## monoclinic Y4MnIn (C2/m)
r²SCAN results
4d orbital population per Y atom (occupied states): 2.1
EF-referenced center of mass of the occupied Y 4d partial DOS: -1.22 eV
3d orbital population per Mn atom (occupied states): 5.6
EF-referenced center of mass of the occupied Mn 3d partial DOS: -2.77 eV
5s orbital population per In atom (occupied states): 1.2
EF-referenced center of mass of the occupied In 5s partial DOS: -5.61 eV

## monoclinic NaTl3In2Cl6 (C2/m)
r2SCAN+rVV10 results
3p orbital population per Cl atom (occupied states): 5.5
band center ε_3p − E_VBM of occupied Cl states: -2.87 eV

## tetragonal Pt6AuAl (P4/mmm)
r²SCAN results
5d orbital population per Pt atom (occupied states): 9.0
EF-referenced center of mass of the occupied Pt 5d partial DOS: -3.37 eV
5d orbital population per Au atom (occupied states): 9.6
EF-referenced center of mass of the occupied Au 5d partial DOS: -4.45 eV
3p orbital population per Al atom (occupied states): 2.1
EF-referenced center of mass of the occupied Al 3p partial DOS: -5.10 eV

## triclinic Cu2Fe3Nb(PO4)6 (P1)
r2SCAN+U results
3d orbital population per Cu atom (occupied states): 9.2
band center ε_3d − E_VBM of occupied Cu states: -3.69 eV
3d orbital population per Fe atom (occupied states): 5.6
band center ε_3d − E_VBM of occupied Fe states: -5.68 eV
4d orbital population per Nb atom (occupied states): 2.5
band center ε_4d − E_VBM of occupied Nb states: -5.04 eV

## Rb2SiSe4 (C2/m)
r2SCAN+rVV10 results
4p orbital population per Rb atom (occupied states): 6.0
band center ε_4p − E_VBM of occupied Rb states: -10.39 eV
3p orbital population per Si atom (occupied states): 2.3
4p orbital population per Se atom (occupied states): 4.6
band center ε_4p − E_VBM of occupied Se states: -1.94 eV

## GaTaO4 (Pbcn)
r²SCAN results
2p orbital population per O atom (occupied states): 4.9
band center ε_2p − E_VBM of occupied O states: -2.46 eV

## tetragonal Sr2RhPt3Ga4 (P-4m2)
r²SCAN results
4d orbital population per Rh atom (occupied states): 8.5
EF-referenced center of mass of the occupied Rh 4d partial DOS: -2.35 eV
5d orbital population per Pt atom (occupied states): 9.1
EF-referenced center of mass of the occupied Pt 5d partial DOS: -3.62 eV
4s orbital population per Ga atom (occupied states): 1.3
EF-referenced center of mass of the occupied Ga 4s partial DOS: -6.71 eV

## monoclinic Y3Rh7As4 (C2/m)
r²SCAN results
4d orbital population per Y atom (occupied states): 2.1
EF-referenced center of mass of the occupied Y 4d partial DOS: -3.04 eV
4d orbital population per Rh atom (occupied states): 8.3
EF-referenced center of mass of the occupied Rh 4d partial DOS: -2.73 eV
4s orbital population per As atom (occupied states): 1.5
EF-referenced center of mass of the occupied As 4s partial DOS: -12.41 eV

## orthorhombic RbAg2Hg2F7 (Immm)
r²SCAN results
4p orbital population per Rb atom (occupied states): 6.0
band center ε_4p − E_VBM of occupied Rb states: -9.40 eV
4d orbital population per Ag atom (occupied states): 9.9
band center ε_4d − E_VBM of occupied Ag states: -1.31 eV
5d orbital population per Hg atom (occupied states): 9.9
band center ε_5d − E_VBM of occupied Hg states: -5.28 eV

## rhombohedral Mg4Rh2Cu (R-3m)
r²SCAN results
4d orbital population per Rh atom (occupied states): 9.1
EF-referenced center of mass of the occupied Rh 4d partial DOS: -1.94 eV
3d orbital population per Cu atom (occupied states): 9.8
EF-referenced center of mass of the occupied Cu 3d partial DOS: -2.81 eV

## orthorhombic Rb4RaCl6 (Cmcm)
r2SCAN+rVV10 results
4p orbital population per Rb atom (occupied states): 6.0
band center ε_4p − E_VBM of occupied Rb states: -8.35 eV
3p orbital population per Cl atom (occupied states): 5.8
band center ε_3p − E_VBM of occupied Cl states: -0.60 eV

## C24H16Cl4I2N4O4Ru2 (P-1)
r2SCAN+rVV10 results
2p orbital population per C atom (occupied states): 2.6
band center ε_2p − E_VBM of occupied C states: -5.43 eV
2p orbital population per O atom (occupied states): 4.4
band center ε_2p − E_VBM of occupied O states: -6.38 eV
5p orbital population per I atom (occupied states): 5.0
band center ε_5p − E_VBM of occupied I states: -1.44 eV

## C10H20O2Si (P-1)
r2SCAN+rVV10 results
2p orbital population per O atom (occupied states): 5.1
band center ε_2p − E_VBM of occupied O states: -3.59 eV

## orthorhombic ordered MgIn2.5Ga0.5 (Cmcm)
r²SCAN results
4p orbital population per Ga atom (occupied states): 2.6
EF-referenced center of mass of the occupied Ga 4p partial DOS: -3.20 eV

## monoclinic Rh7Ir3 (C2/m)
r²SCAN results
4d orbital population per Rh atom (occupied states): 8.1
EF-referenced center of mass of the occupied Rh 4d partial DOS: -3.28 eV
5d orbital population per Ir atom (occupied states): 7.8
EF-referenced center of mass of the occupied Ir 5d partial DOS: -3.65 eV

## orthorhombic Hf3SiN (Cmcm)
r²SCAN results
5d orbital population per Hf atom (occupied states): 2.9
EF-referenced center of mass of the occupied Hf 5d partial DOS: -2.53 eV
3p orbital population per Si atom (occupied states): 3.0
EF-referenced center of mass of the occupied Si 3p partial DOS: -3.13 eV
2p orbital population per N atom (occupied states): 4.1
EF-referenced center of mass of the occupied N 2p partial DOS: -5.17 eV